First-principles data

Within r²SCAN, MnIr (Pmma) (remark: not the ground state; doubtful) is found to have a softest optical mode frequency at q = 0 (negative if unstable) of 108.2 cm^-1.

Within r²SCAN, MgCu2GeO4 (I-4) is found to have a softest optical mode frequency at q = 0 (negative if unstable) of -86.80 cm^-1.

Within HSE, In₂SnGeTe₄ (P2/m) is found to have a softest optical mode frequency at q = 0 (negative if unstable) of 24.07 cm^-1.

Mo₃Ir (Pm3̄n) was studied in BEEF-vdW, where its softest optical mode frequency at q = 0 (negative if unstable) equals 86.24 cm^-1.

Within MACE-MPA-0 (machine-learned potential), MoMn₂Al (Fm3̄m) (-3% equibiaxial strain in (001)) is found to have a softest optical mode frequency at q = 0 (negative if unstable) of 194.8 cm^-1.

Ag₄LiI₅ (R3̄m) was studied in GGA-PBEsol, where its softest optical mode frequency at q = 0 (negative if unstable) equals 22.73 cm^-1.

Within GGA-PBEsol, YSc₂In₂N₅ (Cm) (+1.5% equibiaxial strain in (001)) is found to have a softest optical mode frequency at q = 0 (negative if unstable) of 107.8 cm^-1, a mean clamped-ion dielectric constant of 9.666 and a long-wavelength refractive index n∞ averaged over polarisation directions of 3.109.

Within HSE06+D3(BJ), ZrTe₂S₆ (C2/m) (-3% equibiaxial strain in (001)) is found to have a softest optical mode frequency at q = 0 (negative if unstable) of -70.50 cm^-1.

Within GGA-PBEsol, Ba₂Pt₂Zn (R3̄m) is found to have a softest optical mode frequency at q = 0 (negative if unstable) of 48.52 cm^-1.

Within PET-OMAD-S (machine-learned potential), ScAg₂Zn (Fm3̄m) is found to have a softest optical mode frequency at q = 0 (negative if unstable) of 98.70 cm^-1.

CdLa₂VO₆ (R3̄) (at the lattice parameters of MgLa₂VO₆) was studied in GGA-PBEsol, where its softest optical mode frequency at q = 0 (negative if unstable) equals -67.97 cm^-1.

Sr₂ScO₃Cl (P4/nmm) (-3% strain applied along the [110] axis) was studied in GGA-PBEsol, where its softest optical mode frequency at q = 0 (negative if unstable) equals 47.30 cm^-1, its mean clamped-ion dielectric constant equals 3.929 and its long-wavelength refractive index n∞ averaged over polarisation directions equals 1.982.

Fe2Ni3Ag (P4/mmm) was studied in PET-OMat-S (machine-learned potential), where its softest optical mode frequency at q = 0 (negative if unstable) equals 83.46 cm^-1.

Within HSE, SrRuNi (Imma) is found to have a softest optical mode frequency at q = 0 (negative if unstable) of 51.46 cm^-1.

Within GGA-PBEsol, HfRh₂Cu (P4/mmm) is found to have a softest optical mode frequency at q = 0 (negative if unstable) of 127.0 cm^-1.

Sr₂NiZnN (P4/mmm) was studied in MACE-MPA-0 (machine-learned potential), where its softest optical mode frequency at q = 0 (negative if unstable) equals 43.38 cm^-1.

BaSr2NiSi2O8 (P-3m1) was studied in HSE, where its softest optical mode frequency at q = 0 (negative if unstable) equals 45.73 cm^-1.

Within GGA-PBEsol, LaHfNi₂Ge₂ (P3̄m1) is found to have a softest optical mode frequency at q = 0 (negative if unstable) of 86.68 cm^-1, an ab-plane electron-phonon resistivity at room temperature of 44.92 μΩ cm, a c-axis ρe-ph at room temperature of 44.27 μΩ cm, a total EPC strength λ of 0.422 and a mean free path le of conduction electrons at room temperature of 4.481 nm.

Within PET-OMAD-S (machine-learned potential), Ag2ZnSnS4 (I-42m) (-0.5% biaxial strain in the (110) plane) is found to have a softest optical mode frequency at q = 0 (negative if unstable) of 49.78 cm^-1.

A15 V3Pt (Pm-3n) (-1.5% uniaxial strain along [110]) was studied in GGA-PBEsol, where its softest optical mode frequency at q = 0 (negative if unstable) equals 90.21 cm^-1.

Within MACE-MPA-0 (machine-learned potential), WTi₂ZrC₄ (R3m) is found to have a softest optical mode frequency at q = 0 (negative if unstable) of 84.66 cm^-1.

Ba₂ReH₇ (Cm) was studied in r²SCAN, where its softest optical mode frequency at q = 0 (negative if unstable) equals 34.46 cm^-1, its mean clamped-ion dielectric constant equals 4.172 and its long-wavelength refractive index n∞ averaged over polarisation directions equals 2.042.

Within GGA-PBEsol, FeAuNi (I4mm) is found to have a softest optical mode frequency at q = 0 (negative if unstable) of 114.1 cm^-1.

Within r²SCAN, FeAuF₆ (R3̄) (+0.8% equibiaxial strain in (101̄0)) is found to have a softest optical mode frequency at q = 0 (negative if unstable) of 110.3 cm^-1.